Calculated properties

Crystal & Space group & expt. & Method & Result \\
\hline
In4Sn3O12 & P1 & - & r2SCAN shifted to the HSE06 gap & refractive index n (λ → ∞) 2.01; ε$_∞$ 4.03; n(589 nm) 2.06; optical birefringence (λ → ∞) 0.004; birefringence value (Δn) at λ = 589 nm 0.002; Abbe coefficient 21 \\
Cu3(TeO3)2F2 & C2/m & - & r2SCAN+rVV10 shifted to the HSE06 gap & refractive index n (λ → ∞) 2.01; ε$_∞$ 4.05; n(589 nm) 2.11; optical birefringence (λ → ∞) 0.201; birefringence value (Δn) at λ = 589 nm 0.248; Abbe coefficient 12 \\
GdKP$_2$O$_7$ & C2 & - & r2SCAN shifted to the HSE06 gap & refractive index n (λ → ∞) 1.59; ε$_∞$ 2.53; n(589 nm) 1.60; optical birefringence (λ → ∞) 0.012; birefringence value (Δn) at λ = 589 nm 0.012; Abbe coefficient 87 \\
barium manganese oxide Ba$_2$MnO$_4$ & I4/mmm & - & r2SCAN+U shifted to the HSE06 gap & refractive index n (λ → ∞) 2.34; ε$_∞$ 5.49; n(589 nm) 2.70; optical birefringence (λ → ∞) 0.087; birefringence value (Δn) at λ = 589 nm 0.412; optical absorption edge at 1 μm⁻¹ (direct transitions only) 1.93 eV \\
PbTi3O7 & P21/m & - & r2SCAN shifted to the HSE06 gap & refractive index n (λ → ∞) 2.33; ε$_∞$ 5.44; n(589 nm) 2.43; optical birefringence (λ → ∞) 0.062; birefringence value (Δn) at λ = 589 nm 0.076; Abbe coefficient 19 \\
MgRb$_2$BrCl$_3$ & Immm & - & r2SCAN+rVV10 shifted to the HSE06 gap & refractive index n (λ → ∞) 1.64; ε$_∞$ 2.68; n(589 nm) 1.66; optical birefringence (λ → ∞) 0.013; birefringence value (Δn) at λ = 589 nm 0.014; Abbe coefficient 47 \\
CsRb2UF8 & I-4m2 & - & r2SCAN+U shifted to the HSE06 gap & refractive index n (λ → ∞) 1.50; ε$_∞$ 2.26; n(589 nm) 1.52; optical birefringence (λ → ∞) 0.009; birefringence value (Δn) at λ = 589 nm 0.010; Abbe coefficient 53 \\
AgC$_3$O$_4$N & Pbca & - & r2SCAN shifted to the HSE06 gap & refractive index n (λ → ∞) 2.10; ε$_∞$ 4.42; n(589 nm) 2.28; optical birefringence (λ → ∞) 0.508; birefringence value (Δn) at λ = 589 nm 0.651; optical absorption edge at 1 μm⁻¹ (direct transitions only) 2.58 eV \\
Ga$_2$RaSb$_2$O$_7$ & R32 & - & r2SCAN shifted to the HSE06 gap & refractive index n (λ → ∞) 1.83; ε$_∞$ 3.35; n(589 nm) 1.87; optical birefringence (λ → ∞) 0.070; birefringence value (Δn) at λ = 589 nm 0.085; Abbe coefficient 26 \\
rubidium lithium chromium oxide Rb$_3$LiCr$_2$O$_8$ & P-3m1 & - & r2SCAN shifted to the HSE06 gap & refractive index n (λ → ∞) 1.87; ε$_∞$ 3.51; n(589 nm) 1.93; optical birefringence (λ → ∞) 0.026; birefringence value (Δn) at λ = 589 nm 0.028; Abbe coefficient 20 \\
radium gadolinium bismuth oxide Ra$_2$GdBiO$_6$ & R-3 & - & r2SCAN shifted to the HSE06 gap & refractive index n (λ → ∞) 2.07; ε$_∞$ 4.28; n(589 nm) 2.13; Abbe coefficient 23; optical absorption edge at 1 μm⁻¹ (direct transitions only) 3.84 eV; computed absorption onset energy minus bandgap 0.36 eV \\
Mg3V5O4(BO3)4 & P1 & - & r2SCAN+U shifted to the HSE06 gap & refractive index n (λ → ∞) 2.12; ε$_∞$ 4.48; n(589 nm) 1.79; optical birefringence (λ → ∞) 0.471; birefringence value (Δn) at λ = 589 nm 0.629; optical absorption edge at 1 μm⁻¹ (direct transitions only) 1.38 eV \\
LaCoS3 & Pnma & - & r2SCAN shifted to the HSE06 gap & refractive index n (λ → ∞) 3.56; ε$_∞$ 12.7; n(589 nm) 3.54; optical birefringence (λ → ∞) 0.561; birefringence value (Δn) at λ = 589 nm 0.112; optical absorption edge at 1 μm⁻¹ (direct transitions only) 1.16 eV \\
K3As & P63/mmc & - & r2SCAN+rVV10 shifted to the HSE06 gap & refractive index n (λ → ∞) 2.55; ε$_∞$ 6.50; n(589 nm) 3.24; optical birefringence (λ → ∞) 0.189; birefringence value (Δn) at λ = 589 nm 0.089; optical absorption edge at 1 μm⁻¹ (direct transitions only) 0.87 eV \\
AcNbON2 & P4mm & - & r2SCAN shifted to the HSE06 gap & refractive index n (λ → ∞) 3.16; ε$_∞$ 10.0; n(589 nm) 3.11; optical birefringence (λ → ∞) 0.885; birefringence value (Δn) at λ = 589 nm 0.650; optical absorption edge at 1 μm⁻¹ (direct transitions only) 1.39 eV \\
C$_6$H$_5$ClN$_2$O$_2$ & P-1 & - & r2SCAN+rVV10 shifted to the HSE06 gap & refractive index n (λ → ∞) 1.94; ε$_∞$ 3.75; n(589 nm) 2.09; optical birefringence (λ → ∞) 0.673; birefringence value (Δn) at λ = 589 nm 0.925; optical absorption edge at 1 μm⁻¹ (direct transitions only) 2.78 eV \\
strontium manganese niobium oxide Sr$_2$MnNbO$_6$ & I4/mmm & - & r2SCAN+U shifted to the HSE06 gap & refractive index n (λ → ∞) 2.12; ε$_∞$ 4.49; n(589 nm) 2.19; optical birefringence (λ → ∞) 0.117; birefringence value (Δn) at λ = 589 nm 0.153; optical absorption edge at 1 μm⁻¹ (direct transitions only) 2.82 eV \\
copper niobium vanadium sulfide Cu$_{15}$Nb$_2$V$_3$S$_{20}$ & P-42m & - & r2SCAN shifted to the HSE06 gap & refractive index n (λ → ∞) 2.61; ε$_∞$ 6.80; n(589 nm) 2.91; optical birefringence (λ → ∞) 0.003; birefringence value (Δn) at λ = 589 nm 0.008; optical absorption edge at 1 μm⁻¹ (direct transitions only) 2.57 eV \\
thallium magnesium ruthenium fluoride TlMgRuF$_6$ & Cm & - & r2SCAN shifted to the HSE06 gap & refractive index n (λ → ∞) 1.66; ε$_∞$ 2.75; n(589 nm) 1.71; optical birefringence (λ → ∞) 0.139; birefringence value (Δn) at λ = 589 nm 0.213; optical absorption edge at 1 μm⁻¹ (direct transitions only) 2.68 eV \\
elpasolite BiNaRb$_2$F$_6$ & - & - & r2SCAN shifted to the HSE06 gap with spin–orbit coupling & refractive index n (λ → ∞) 1.55; ε$_∞$ 2.41; n(589 nm) 1.57; Abbe coefficient 38; optical absorption edge at 1 μm⁻¹ (direct transitions only) 5.56 eV; computed absorption onset energy minus bandgap 0.23 eV \\
LiNbO3 & C2/m & LiNbO3 (R3c): refractive index 2.286 (single crystal, n0), electronic permittivity 4.5 (single crystal, at 1060 nm, square of refractive index at 1.06 um), size of the birefringence 0.0919 (single crystal, at 600 nm) & r2SCAN shifted to the HSE06 gap & refractive index n (λ → ∞) 2.01; ε$_∞$ 4.06; n(589 nm) 2.06; optical birefringence (λ → ∞) 0.142; birefringence value (Δn) at λ = 589 nm 0.158; Abbe coefficient 30 \\
MgMn2(PO4)2F2 & P-1 & - & r2SCAN+U shifted to the HSE06 gap & refractive index n (λ → ∞) 1.75; ε$_∞$ 3.07; n(589 nm) 1.80; optical birefringence (λ → ∞) 0.200; birefringence value (Δn) at λ = 589 nm 0.241; Abbe coefficient 19 \\
BaSmCuO$_5$B & P4bm & - & r2SCAN shifted to the HSE06 gap & refractive index n (λ → ∞) 2.02; ε$_∞$ 4.09; n(589 nm) 2.11; optical birefringence (λ → ∞) 0.262; birefringence value (Δn) at λ = 589 nm 0.353; Abbe coefficient 14 \\
Cs2TaI4Br2 & C2/m & - & r2SCAN+rVV10 shifted to the HSE06 gap & refractive index n (λ → ∞) 2.06; ε$_∞$ 4.25; n(589 nm) 2.19; optical birefringence (λ → ∞) 0.012; birefringence value (Δn) at λ = 589 nm 0.026; optical absorption edge at 1 μm⁻¹ (direct transitions only) 2.48 eV \\